With HSE06+D3, we obtain for rhombohedral LuOCl [R$\bar{3}$m, #166] a net magnetic moment of 0.00 μB per atom. With r2SCAN meta-GGA, we obtain for trigonal CuLi$_5$S$_3$ [P3m1, #156] a net magnetic moment of 0.00 μB per atom. With r2SCAN meta-GGA, we obtain for KLaMn4P4 [P4/mmm] a net magnetic moment of 0.00 μB per atom. Calculations on ThW2O8 [P-3m1] with r2SCAN meta-GGA yield a net magnetic moment of 0.00 μB per atom. With r2SCAN+rVV10, we obtain for Sr4PbO5 [P21/m] a net magnetic moment of 0.00 μB per atom. With r2SCAN meta-GGA, we obtain for rhombohedral Be$_2$NiZr [R$\bar{3}$m, #166] a net magnetic moment of 0.09 μB per atom. Calculations on tetragonal RuRe$_2$WNb$_4$ [I4/mmm, #139] with r2SCAN meta-GGA yield a net magnetic moment of 0.00 μB per atom. With DFT (PBE), we obtain for tetragonal Bi$_4$AuRb$_3$ [P$\bar{4}$m2, #115] a net magnetic moment of 0.00 μB per atom. With r2SCAN+rVV10, we obtain for tetragonal InCuGeSe$_4$ [I$\bar{4}$, #82] a net magnetic moment of 0.00 μB per atom. With r2SCAN meta-GGA, we obtain for trigonal Zn$_4$Sb$_2$O$_9$ [P$\bar{3}$c1, #165] a net magnetic moment of 0.00 μB per atom. With r2SCAN meta-GGA, we obtain for tetragonal Bi$_2$Mn$_2$CaBa$_2$O$_2$ [I4/mmm, #139] a net magnetic moment of 0.00 μB per atom. Calculations on tetragonal Os$_2$Si$_3$C [I$\bar{4}$m2, #119] with r2SCAN meta-GGA yield a net magnetic moment of 0.00 μB per atom.